First-principles data

Crystal & Symmetry & System & Method & Remark & Result \\
\hline
amorphous Hf80Al20 oxynitride with 48% N & - & - & r2SCAN+rVV10 & a learned potential made the glass & vibrational entropy at 300 K 2.36 k_B per atom; zero-point energy 71.6 meV/atom \\
triclinic AgF6Ti & P-1 & - & r²SCAN & - & isochoric heat capacity (50 K) 42.4 J/(mol K); isochoric heat capacity (100 K) 89.6 J/(mol K); isochoric heat capacity (200 K) 143.2 J/(mol K); isochoric heat capacity (298 K) 167.2 J/(mol K); isochoric heat capacity (600 K) 190.4 J/(mol K); isochoric heat capacity (1000 K) 196.0 J/(mol K) \\
trigonal Cu8In3Mg & P3m1 & - & r²SCAN & - & energy above hull 7 meV/atom; cohesive energy 3.41 eV/atom; states at Fermi level 0.24 per eV per atom; unenhanced Sommerfeld coefficient 6.8 mJ/(mol K²); density 8.43 g/cm³ \\
tetragonal Co6Pd(100) surface & I4/mmm & 5.1-Å-thick slab & PBEsol+DMFT & - & electronic heat capacity coefficient γ 294.84 mJ/(mol K²) \\